First-principles data

Crystal & Space group & System & Theory & Remark & Result \\
\hline
Bi2ZnO4 & P42/mbc & - & r2SCAN meta-GGA & - & computed minimum vertical gap between the valence and conduction bands 2.66 eV; computed E_g (with SOC) 2.58 eV \\
palmierite-type Ba3V2O8 & - & - & r2SCAN meta-GGA & without LO-TO splitting & ω_max(Γ) 872 cm⁻¹ \\
Ba6Ag2P & #14 & - & r2SCAN meta-GGA & - & computed energy band gap 0.00 eV \\
Pd4CuIn & #12 & - & r2SCAN meta-GGA & - & ε″ (interband, 3 eV) 10; ε″ (interband, 5 eV) 5.3 \\
NaY2OF5 & P3m1 & - & r2SCAN meta-GGA & - & incompressibility 73 GPa \\
Bi2GeO5 & #36 & missing Ge atom & r2SCAN with HSE06 band edges & - & ZPL (h⁺ capture at q = -1) 1.99 eV; classical activation energy for non-radiative capture of a hole by the defect with charge -1 0.06 eV \\
MgPd4Pt & #65 & - & r2SCAN meta-GGA & - & average Bader volume of Mg 5.1 Å³; average Bader volume of Pd 16.3 Å³; average Bader volume of Pt 20.2 Å³ \\
Sc5Pd2Pt5 & C2/m & - & r2SCAN meta-GGA & - & E_f -1.13 eV atom⁻¹ \\